According to PBEsol+DMFT, Nb2Ti2Ge3 (R-3m) has a linear specific heat coefficient γ of 5.936 mJ/(mol K²).
At the r2SCAN+rVV10 level, AuAgBaGeS4 (C2) shows a vibrational contribution to the entropy at 50 K of 56.0 J/(mol K), a vibrational contribution to the entropy at 100 K of 124.8 J/(mol K), a vibrational contribution to the entropy at 200 K of 227.2 J/(mol K), a vibrational contribution to the entropy at 298 K of 298.4 J/(mol K), a vibrational contribution to the entropy at 600 K of 431.2 J/(mol K) and a vibrational contribution to the entropy at 1000 K of 532.0 J/(mol K).